Crystal  Symmetry  System  Method  Result
CaCrN  P42/mmc  -  r²SCAN  density 3.59 g/cm^3; E_hull (compound itself excluded from the hull) 187 meV/atom; cohesion energy 4.11 eV per atom; total density of states (TDOS) at E_F 0.35 per eV per atom
PdK2BrF3  Pma2  -  derived from G0W0@HSE06  band gap increase from HSE06 to G0W0 2.06 eV
Li3MnFe2F12  I41md  -  r²SCAN+U  E_form -2.85 eV per atom
hafnium titanium nitride (Hf2TiN3)  P-3m1  on the lattice of Hf2TiC3  r²SCAN  ρλ along the c-axis 10.62 10⁻¹⁶ Ω m²
samarium iron titanium oxide (Sm4Fe3TiO12)  P-1  -  HSE  density 7.14 g/cm^3; E_hull (compound itself excluded from the hull) 5 meV/atom
lanthanum iridium silicide (LaIrSi3)  I4mm  +1% biaxial strain in the (001) plane  r²SCAN  density of electronic states g(E) within roughly 0.2 eV on either side of the Fermi level 0.313 states/eV per atom; energy relative to the unstrained structure 2.615 meV/atom; average in-plane stress (tensile positive) 2.264 GPa
Hg-Tl-Bi compound HgTl3Bi  R3m  -  PBEsol, Reuss's bound at 300 K  PBEsol Reuss bulk modulus K_R at 300 K 32 GPa
CaIr3GaGe  P-6m2  -  r²SCAN  density 12.20 g/cm^3; cohesion energy 5.58 eV per atom; total density of states (TDOS) at E_F 0.48 per eV per atom
ilmenite-type zinc metagermanate  R-3  -  HSE  E_form -1.64 eV per atom
CoB2  P6/mmm  -  GGA-PBE  V/N 7.3 Å^3/atom
yttrium aluminum carbide (YAlC)  Cmcm  -  r²SCAN  E_hull (compound itself excluded from the hull) 5 meV/atom; total density of states (TDOS) at E_F 0.12 per eV per atom
Na3N2H4Br  P-1  -  the Bethe-Salpeter equation (on r²SCAN's bands)  Bethe-Salpeter binding energy E_b of the first singlet exciton 0.850 eV; splitting between the lowest singlet and the lowest bright exciton 0.000 meV; total oscillator strength per unit volume of the lowest-energy bright exciton 1.53 per nm³; oscillator strength f of the lowest-energy bright exciton, maximized over light polarization 4.6 per nm³; singlet–triplet exchange splitting of the lowest exciton 315.1 meV